First-principles data

Pt3Cd2 in P-3m1 was studied in GGA-PBEsol, where its lowest optical phonon at the zone centre (negative if imaginary) equals 39.15 cm⁻¹, its resistivity from phonons at 300 K (in the basal plane) equals 7.282 μΩ cm, its resistivity from phonons at 300 K (along c) equals 10.13 μΩ cm, its electron-phonon coupling constant λ equals 0.261 and its electrons' mean free path at 300 K equals 12.50 nm. SrRhTeO6 in P312 was studied in r2SCAN and HSE06, where its elastic constant (C11) equals 221 GPa, its elastic constant (C12) equals 112 GPa, its elastic constant (C13) equals 57.6 GPa, its elastic constant (C33) equals 109 GPa, its elastic constant (C44) equals 38.7 GPa and its elastic constant (C15) equals -16.6 GPa. The (101) facet of Ga2GeSe in I-42d (outermost layer half a plane of Ga, subsurface Se, from the bulk band edges) was studied in HSE, where its surface ionization energy equals 5.11 eV. SrY4Au5 in P4/mmm was studied in r²SCAN, where its plasma frequency equals 4.40 eV, its rms Fermi velocity equals 5.66 ×10⁵ m/s, its resistivity times mean free path equals 15.2 ×10⁻¹⁶ Ω m², its lowest plasma frequency equals 2.92 eV, its highest plasma frequency equals 4.98 eV and its resistivity times mean free path along best axis equals 12.2 ×10⁻¹⁶ Ω m². Bi2GeTe4 in R-3m was studied in r2SCAN+rVV10 and r2SCAN, where its strongest Raman line equals 107 cm-1, its strongest Raman line percent of area equals 44, its strongest Raman line efficiency equals 450000 ×10⁻⁹ per cm per sr, its total Raman efficiency equals 1e+06 ×10⁻⁹ per cm per sr and its mean electronic permittivity equals 29.39. F on O's site next to Mg on Si's site in alpha-quartz SiO2 in P3221 was studied in PBE0, where its transition level above valence band (0/-1) equals 2.33 eV. BaSi6ON8 in Imm2 was studied in r²SCAN, where its rms displacement along one axis (N, 0 K) equals 5.1 pm, its rms displacement along one axis (N, 300 K) equals 6.9 pm, its rms displacement along one axis (O, 0 K) equals 5.6 pm, its rms displacement along one axis (O, 300 K) equals 7.9 pm, its rms displacement along one axis (Si, 0 K) equals 3.8 pm and its rms displacement along one axis (Si, 300 K) equals 5.3 pm. Within HSE06+SOC, Zr2TiSe6 in C2/m is found to have a undoped conductivity over relaxation time (best conducting, 300 K) of 0.00050 ×10¹⁸ per Ω m s, a undoped conductivity over relaxation time (best conducting, 600 K) of 0.13 ×10¹⁸ per Ω m s, a undoped conductivity over relaxation time (best conducting, 900 K) of 1.1 ×10¹⁸ per Ω m s, a undoped conductivity over relaxation time (second, 300 K) of 0.00046 ×10¹⁸ per Ω m s, a undoped conductivity over relaxation time (second, 600 K) of 0.12 ×10¹⁸ per Ω m s and a undoped conductivity over relaxation time (second, 900 K) of 1.0 ×10¹⁸ per Ω m s. Within r²SCAN, Ca3ScRh8 in R3m is found to have a nearest neighbours (Rh–Rh) of 2.59 Å, a nearest neighbours (Sc–Rh) of 3.02 Å and a nearest neighbours (Ca–Rh) of 3.05 Å. CrVZrN3 in P3m1 was studied in LDA, where its orbital moment of the most magnetic element equals -0.021 μB, its Poisson's ratio (Hill average) equals 0.271, its longitudinal speed of sound in a polycrystal equals 8.556 km/s, its transverse speed of sound in a polycrystal equals 4.795 km/s and its elastic Debye temperature equals 756.5 K. Nb5Ge4 in Pnma was studied in anisotropic Eliashberg theory in PBEsol, where its superconducting temperature by anisotropic Eliashberg theory equals 5.2 K. BaAg2ZrBr8 in P-1 was studied in HSE, where its theoretical least direct gap equals 2.79 eV and its theoretical band gap with spin-orbit coupling equals 2.70 eV.